We ran r2SCAN+rVV10 on PuI₂ (P6₃mc) and found that its convex hull distance ΔE_hull is 26 meV atom⁻¹, its E_coh per atom is 3.58 eV atom⁻¹, its DOS at E_F is 0.62 per eV per atom, its band-structure Sommerfeld coefficient γ_band is 4.41 mJ/(mol K²), its crystal density is 7.15 g/cm3 and its spin-orbit-corrected formation energy per atom is -1.298 eV atom⁻¹.

We ran r2SCAN on Zn₃Pd₂Hf₃ (P-62m) and found that its convex hull distance ΔE_hull is 107 meV atom⁻¹, its E_coh per atom is 4.36 eV atom⁻¹, its DOS at E_F is 0.71 per eV per atom, its band-structure Sommerfeld coefficient γ_band is 13.36 mJ/(mol K²), its crystal density is 11.01 g/cm3 and its spin-orbit-corrected formation energy per atom is -0.394 eV atom⁻¹.